| Formula | Space group | Case | Theory | Remark | Result |
|---|---|---|---|---|---|
| Sr6Y2Ga4O15 | C2 | - | r2SCAN meta-GGA | - | average electron effective mass 0.43 mₑ |
| Sr<sub>2</sub>Cu<sub>3</sub>S<sub>4</sub>O | Imm2 | - | r2SCAN meta-GGA | - | mass density 4.546 g/cm^3; average distance from each atom to its closest neighbor 2.374 Å; unit-cell parameter a 3.858 Å; unit-cell edge length b 4.640 Å; c-axis lattice parameter 20.82 Å; average nearest-neighbor distance around O (CN = 2) 2.135 Å |
| zinc iron oxide (ZnFe<sub>5</sub>O<sub>8</sub>) | I-4m2 | - | r2SCAN+U | - | pressure derivative of the band gap -20.5 meV/GPa; theoretical ∂E<sub>g</sub>/∂(ln V) 3.71 eV; theoretical V(∂E<sub>g</sub>^dir/∂V) 2.33 eV; d ln M/d ln V 0.08; B 181 GPa |
| C<sub>20</sub>H<sub>12</sub>O<sub>5</sub>W | P-1 | - | r2SCAN+rVV10 | - | cohesive energy E<sub>c</sub> including the spin-orbit interaction 5.50 eV atom⁻¹ |
| Ca2Ag5F12 | P-1 | - | r2SCAN meta-GGA | - | energy separation between the spin-up and spin-down valence band maxima 0.17 eV; width of the fully spin-polarized energy window above the CBM 0.01 eV |
| zinc-blende CdTe | F-43m | (110) slab, CdTe termination above CdTe | r2SCAN+rVV10 | - | perpendicular relaxation of the outermost cadmium atoms away from the slab's central plane -0.61 Å; perpendicular relaxation of the outermost tellurium atoms away from the slab's central plane 0.22 Å |
| cubic CdO<sub>2</sub> | Pa-3 | biaxially strained by -3.6% in the (110) plane, cell otherwise fixed | HSE06 hybrid DFT | - | theoretical VBM–CBM gap 3.29 eV |
| ordered Cd<sub>0.875</sub>Zn<sub>0.125</sub>Te | F-43m | cadmium monovacancy, on the 4a site, fractional coordinates 0, 0, 0 | r2SCAN+rVV10 with HSE06 band edges | further charges may be stable | (2+/0) transition level above the valence band 0.08 eV; (2+/0) transition level below the conduction band 1.53 eV; (0/2−) transition level above the valence band 0.38 eV; (0/2−) transition level below the conduction band 1.22 eV |
| MoSi2-type Au<sub>2</sub>Al | I4/mmm | - | r2SCAN meta-GGA | - | G-modulus 30.2 GPa; tensile modulus 84.8 GPa; Poisson's ratio σ 0.41; mass density 14.2 g/cm^3; B 148 GPa; universal anisotropy index A^U 1.5 |
| Tl2UBr4F2 | C2/m | - | r2SCAN+U | - | n-type DOS effective mass 13 mₑ; conduction-band effective DOS at 300 K 1.2e+21 cm⁻³; splitting between the lowest CB and the next like-spin CB 0.00 eV; energy separation to the opposite-spin conduction band minimum 0.57 eV; m<sub>h</sub>* 7.9 mₑ; m<sub>h</sub>* (DOS) 3.8 mₑ |
| Y-Mg-Sn compound Y<sub>2</sub>MgSn | P4/mmm | - | r2SCAN meta-GGA | - | real relative permittivity (n² − k²) at 633 nm 2.6; optical dielectric constant (imaginary part, 633 nm) 16 |
| C2MnO6 | R-3 | sheet, layer number N = 1 | PBEsol+SOC | - | hole effective mass (harmonic mean over directions) 1.370 mₑ; maximum local spin moment 2.757 μB; largest orbital moment magnitude on any atom 0.019 μB |
| MnSeO<sub>4</sub>·H<sub>2</sub>O | C2/c | - | r2SCAN+U | - | Pugh's ductility index (B/G) 2.29; P-wave velocity V<sub>P</sub> 4.41 km/s; transverse sound velocity 2.32 km/s; average elastic wave velocity v<sub>m</sub> 2.59 km/s; Debye temperature θ<sub>D</sub> 342 K; minimum lattice contribution to the thermal conductivity 0.99 W/mK |
| Hf2Ru5GaB2 | P4/mbm | - | r2SCAN meta-GGA | - | density of electronic states at ε<sub>F</sub> 0.58 per eV per atom |
| cesium bismuth oxide (Cs<sub>2</sub>Bi<sub>2</sub>O<sub>5</sub>) | P1 | uniaxially strained by -2.25% along [100] | BEEF-vdW | - | elastic strain energy 2.196 meV atom⁻¹; tension-positive uniaxial stress -1.269 GPa |
| Co<sub>4</sub>B<sub>6</sub>O<sub>13</sub> | I-43m | - | r2SCAN+U | - | distance to the convex hull 0.0 meV atom⁻¹; mass density 4.02 g/cm^3 |